{"formula": "K2MnO8Si3", "sg": "No. 1", "xc": "r2SCAN+SOC", "spin magnetization [T]": 0.28}
{"formula": "Hg2RhAl3", "sg": "R-3m", "case": "at 10 GPa", "xc": "r²SCAN", "average DOS within approximately ±0.2 eV of the Fermi level [states/eV per atom]": 0.249, "arithmetic mean of the Voigt and Reuss shear moduli [GPa]": 49.12, "Hill-averaged Young's modulus [GPa]": 132.7, "elastic stiffness constant C11 [GPa]": 188.8, "elastic stiffness constant C12 [GPa]": 110.5, "elastic stiffness constant C13 [GPa]": 110.5}
{"formula": "Zr2Co3CuAl2 intermetallic", "sg": "No. 156", "xc": "r²SCAN", "Cu-site V_zz [×10²¹ V/m²]": -2.51, "Cu quadrupolar asymmetry parameter η_Q": 0.15, "Cu NQCC (absolute value) [MHz]": 13.3, "highest ν_NQR(Cu) [MHz]": 6.69}
{"formula": "B6Ba7O18Zr", "sg": "No. 148", "case": "O_i center", "xc": "r2SCAN with HSE06 band edges", "remark": "further charges may be stable", "number of singly occupied orbitals in the +1 charge state": 1, "number of singly occupied orbitals in the 0 charge state": 0.00, "number of singly occupied orbitals in the -2 charge state": 0.00}
{"formula": "CaSc2Pd9 intermetallic", "sg": "No. 166", "xc": "r²SCAN", "dip position in the reflection spectrum [nm]": 460, "R_min at the reflectivity dip [%]": 53}
{"formula": "ordered ScI1.5Br0.5", "sg": "No. 12", "xc": "r2SCAN+rVV10", "E_hull [meV/atom]": 6, "cohesive energy per atom [eV per atom]": 3.80, "density [g/cc]": 4.72, "formation energy per atom including spin-orbit coupling [eV per atom]": -1.409}
{"formula": "RbMoBr3Cl3", "sg": "Cm", "xc": "r2SCAN+U+rVV10", "Rb-site V_zz [×10²¹ V/m²]": -0.95, "Rb quadrupolar asymmetry parameter η_Q": 0.42, "Rb NQCC (absolute value) [MHz]": 3.06, "highest ν_NQR(Rb) [MHz]": 1.58, "Mo-site V_zz [×10²¹ V/m²]": 10.3, "Mo quadrupolar asymmetry parameter η_Q": 0.01}
{"formula": "Ta2Nb2SiC2", "sg": "R3m", "case": "R3m order with 14% unlike pairs", "xc": "mTASK", "average DOS within approximately ±0.4 eV of the Fermi level [states/eV per atom]": 0.530}
{"formula": "LaIrAl2 intermetallic", "sg": "No. 63", "xc": "r²SCAN", "energy width ΔE of the hyperbolic window [eV]": 0.00, "mean interband ε″ (800–2500 nm)": 32}
{"formula": "titanium tantalum nitride (Ti7TaN8)", "sg": "No. 225", "xc": "r²SCAN", "G-modulus [GPa]": 198, "elastic modulus [GPa]": 488}
{"formula": "europium zinc phosphide (EuZn2P2)", "sg": "No. 164", "xc": "HSE", "calculated bandgap [eV]": 0.67}
{"formula": "Ge6PbSe3Te4", "sg": "No. 160", "xc": "optB88-vdW", "orientationally averaged effective hole mass (harmonic average) [m₀]": 0.487}